monoclinic Ag₂CuSbO₄ in C2/m, no. 12 | r2SCAN+rVV10 (remark: the magnetic order is undecided) | magnetic moment: 0.00 μB/formula unit
tetragonal Cu₂AlBSe₄ in I4̄, no. 82 | DFT-HSE06 | magnetic moment: 0.00 μB/formula unit
tetragonal PdCu₃ in P4/nmm, no. 129 | DFT-r2SCAN | magnetic moment: 0.00 μB/formula unit
cubic KCrGeO₄ in P2₁3, no. 198 | DFT-r2SCAN (remark: another spin order may be lower) | magnetic moment: 3.00 μB/formula unit
cubic DyMg₂Zn in F4̄3m, no. 216 | DFT-r2SCAN (remark: 4f moments left out) | magnetic moment: 0.00 μB/formula unit
CeFe2Al10 in Cmcm | DFT-r2SCAN | magnetic moment: 0.00 μB/formula unit
MgTa3Fe8 in R3m | DFT-r2SCAN (remark: another spin order may be lower) | magnetic moment: 15.10 μB/formula unit
orthorhombic perovskite ScCrO₃ | r2SCAN+U+rVV10 | magnetic moment: 0.00 μB/formula unit
trigonal Rb₂LiCrH₆ in P3̄m1, no. 164 | DFT-HSE06 (remark: another spin order may be lower) | magnetic moment: 3.0 μB/formula unit
Ce7ZrO16 in P4/mmm | DFT-r2SCAN | magnetic moment: 0.00 μB/formula unit
monoclinic Ni₂V₂O₇ in C2/c, no. 15 | DFT-HSE06 (remark: not the ground state) | magnetic moment: 4.00 μB/formula unit
cubic Mn₃Si in Pm3̄n, no. 223 | DFT (LDA) (remark: other calculations of this phase find no net moment) | magnetic moment: 1.00 μB/formula unit
YHfSnN3 in C2/m | r2SCAN+rVV10 | magnetic moment: 0.00 μB/formula unit
rhombohedral AgHS in R3m, no. 160 | DFT-r2SCAN | magnetic moment: 0.00 μB/formula unit
TlAs2O6 in P-31m | r2SCAN+rVV10 | magnetic moment: 0.00 μB/formula unit
trigonal Pt₃RhCo₆ in P3m1, no. 156 | HSEsol (remark: another spin order may be lower) | magnetic moment: 13.64 μB/formula unit